Simulation summary

rock salt PbTe [Fm-3m] / r2SCAN+rVV10 / E_form -0.49 eV atom⁻¹; vs experimental value: formation enthalpy = -70.3 kJ/mol, or -0.364 eV/atom
Ni₅Si₃Th [Pnma] / r²SCAN / E_form -0.68 eV atom⁻¹
MgY2Ni9 [R3m] / GGA-PBEsol / E_form -0.35 eV atom⁻¹
Ge₄Ir₃PdY₂ [P-4m2] / r²SCAN / E_form -0.82 eV atom⁻¹
Al₂Au₄CuMg [R-3m] / r²SCAN / E_form -0.36 eV atom⁻¹
SrHfZn4 [P6/mmm] / r²SCAN / E_form -0.30 eV atom⁻¹
GaRhZr [Pnma] / OFR2 / E_form -0.82 eV atom⁻¹
AsBaCuOSr [P-1] / r2SCAN+D4 / E_form -1.60 eV atom⁻¹
C₁₈H₁₆Br₂N₄ [P2₁/c] / r2SCAN+rVV10 / E_form 0.06 eV atom⁻¹
C₁₈H₁₆ClNO [P2₁] / r2SCAN+rVV10 / E_form -0.02 eV atom⁻¹
PdAu3Zn2 [C2/m] / r²SCAN / E_form -0.24 eV atom⁻¹
AgBr₄Cl₂Cs₂Cu [I4/mmm] / r2SCAN+U+rVV10 / E_form -1.19 eV atom⁻¹
Ca₃Si₇Sr₂ [P-62m] / r²SCAN / E_form -0.52 eV atom⁻¹
Ti2VMoN2 [Imm2] / r²SCAN / E_form -1.04 eV atom⁻¹
Te₄WZr [P312] / r2SCAN+rVV10 / E_form -0.56 eV atom⁻¹
Tl3NdSb2Se6 [C2/m] / r2SCAN+rVV10 / E_form -0.78 eV atom⁻¹